Calculated properties

(31-1) Se2 Te2 Y3 surface [C2/m] by r2SCAN+rVV10 → surface energy per unit area 0.6 J/m²
Sr2CmNbO6 [P2_1/c] by r2SCAN → M_tot 0.00 μB per formula unit
Ce2 Cr1 Se6 Tl3 [C2/m] by r2SCAN+rVV10 → average volume per atom 28 A^3/atom
Ca3 Co1 Fe7 O24 Sr5 [Cm] by r2SCAN+U → formation energy -2.2 eV per atom
VPt2/β-Ga2O3 (100) interface by r2SCAN with HSE06 band edges (remark: this method failed its lab check) → electron Schottky barrier 0.72 eV, hole Schottky barrier 3.46 eV
Ca2TiO4 [Pnma], La on Ca's site, site 4c at 0.22 0.25 0.49 by r2SCAN with HSE06 band edges (remark: further charges may be stable) → transition level ε(+1/0) measured from the VBM 4.43 eV, transition level ε(+1/0) measured down from the CBM 1.40 eV
Mg3 Rh4 Y1 [P4/mmm] by r2SCAN → average QTAIM charge of Y 1.56 e, average QTAIM charge of Mg 1.58 e, average QTAIM charge of Rh -1.57 e
Cu3 Li2 O14 Se4 [C2/c] by r2SCAN → energy above hull (E_hull) 0.0 meV per atom, atomisation energy per atom 3.82 eV per atom, crystallographic density Dx 4.20 g/cm^3
ZrSn2Se6 [P-31c], on the lattice of ZrSn2S6 by HSEsol → calculated direct band gap 0.889 eV
MgFeO3 [R-3] by HSE06 → calculated min. direct gap 1.77 eV
tetragonal molybdenum monoboride, at 300 kelvin by r2SCAN → median phonon mean free path for heat conduction 97 nm, median vg of heat-carrying phonons 4.1 km s⁻¹, median phonon lifetime (heat-carrying modes) 26 ps
cubic Rb2Te (110)/orthorhombic AgCuS (010) heterostructure by r2SCAN+rVV10 with HSE06 band edges → VBO (Rb2Te relative to AgCuS) -0.60 eV, CBO (Rb2Te relative to AgCuS) 0.79 eV
V2O5 (divanadium pentoxide) [Fdd2] by r2SCAN (remark: elastically unstable) → C11 25.0 GPa, C12 0.7 GPa, C13 8.0 GPa, C22 33.9 GPa, C23 1.0 GPa, C33 7.6 GPa
Ba2 Ge1 [Pnma], electron carriers by HSE06 + spin-orbit coupling → peak τ-scaled power factor σS²/τ at 300 K 2.4 ×10¹⁰ W/(m K² s)
I1 La1 O9 V2 [Pbcm], H at an interstitial site (H_i) by DD-RSH-CAM → transition level ε(+1/0) measured from the VBM 2.05 eV, transition level ε(+1/0) measured down from the CBM 3.26 eV
zinc-blende cadmium(II) telluride, migration of the Ge interstitial, doubly positive by r2SCAN (remark: this method missed its lab check) → energy barrier for migration in three dimensions 0.91 eV
TlOsCl5 [P-1] by r2SCAN+rVV10 → magnitude of the spin contribution to the osmium magnetic moment in the presence of SOC 1.06 μB
Cl5 Cs1 Sn2 [I4/mcm] by r2SCAN+rVV10 → per cent change in a-axis length for a unit-cell volume change of 1 per cent 0.23, % change in c per 1% change in cell volume 0.53
α-gallium sesquioxide, C atom occupying an O lattice site (C_O) by r2SCAN with HSE06 band edges → unpaired-spin count for q = +3 1, unpaired-spin count for q = +2 0.00, unpaired-spin count for q = 0 0.00, unpaired-spin count for q = -1 1, unpaired-spin count for q = -2 0.00
Hf0.733Ta0.267C [Fm-3m], randomly mixed alloy by r2SCAN → average Hf–C nearest-neighbor distance 2.30 Å, average Ta–C nearest-neighbor distance 2.26 Å
C8H8EuNO9 [P-1] by r2SCAN+rVV10 → incompressibility 29 GPa
Lu5Tl3 [P63/mcm] by r2SCAN → formation energy -0.4 eV per atom
C17H14FeO3 [P-1] by r2SCAN+rVV10 → occupation n_3d per Fe atom 6.8, DOS-weighted average of E − E_VBM over occupied Fe 3d states -2.09 eV, occupation n_1s per H atom 0.7, DOS-weighted average of E − E_VBM over occupied H 1s states -5.99 eV, occupation n_2p per C atom 2.8, DOS-weighted average of E − E_VBM over occupied C 2p states -5.18 eV
FeRuTe4 [P2/m], electrons by r2SCAN + spin-orbit coupling (remark: The undoped crystal's own electrons and holes change the coefficient by 10 μV/K or more up to 10¹⁹ per cm³ at 600 K and up to 10²⁰ at 900 K, and the second set's often at heavier doping and lower temperature too. Those values, of which some even have their sign reversed, hang on the gap, and on giving electrons and holes the same relaxation time. r2SCAN usually makes a gap too narrow) → S (900 K, doping 1e+18 cm⁻³) 34 μV/K, S (900 K, doping 1e+19 cm⁻³) -55 μV/K, S (900 K, doping 1e+20 cm⁻³) -343 μV/K, S (900 K, doping 1e+21 cm⁻³) -209 μV/K
Ca6 In2 N1 Se1 [Fm-3m] by r2SCAN+rVV10 → absolute value of eQV_zz/h at the indium nucleus 1.55 MHz, highest zero-field quadrupole resonance frequency of the In nuclei 0.259 MHz, principal component of the electric field gradient at the nitrogen site -0.119 ×10²¹ V/m², electric field gradient asymmetry η at the nitrogen nucleus 0.00, absolute value of eQV_zz/h at the nitrogen nucleus 0.059 MHz, highest zero-field quadrupole resonance frequency of the N nuclei 0.044 MHz
I1 Po1 Sc1 [Pmmn] by r2SCAN+rVV10 → electron effective mass m* 0.82 m_0
At1 Ba2 H1 O1 [C2/m] by r2SCAN+rVV10 → average volume per atom 29 A^3/atom
Cd1 P4 Zn1 [Pc], +1.5% shear deformation between [010] and [001] by PBEsol → static dielectric constant κ 11
NaInBr4 [P212121] by r2SCAN+rVV10 shifted to the HSE06 gap → refractive index extrapolated to infinite wavelength 1.85, ion-clamped dielectric constant 3.41, refractive index at a wavelength of 589 nm 1.90, optical anisotropy Δn in the long-wavelength limit 0.028, 589 nm birefringence 0.032, Abbe value 23
C [Fd-3m], S on C's site next to a vacancy of C by HSE06 → association energy (energy cost of separating the pair) for (S_C-V_C)^0 formed from S_C^+1 + V_C^-1 9.39 eV, association energy (energy cost of separating the pair) for (S_C-V_C)^-1 formed from S_C^0 + V_C^-1 9.52 eV, association energy (energy cost of separating the pair) for (S_C-V_C)^-2 formed from S_C^0 + V_C^-2 9.71 eV
Al2 As1 In2 N3 [Pm] by r2SCAN → lowest optical phonon frequency at Γ (imaginary shown as negative) 62.49 1/cm
Cs1 Cu3 F12 Na4 [Im-3] by HSE06 → largest sphere-integrated Cu moment magnitude 0.61 μB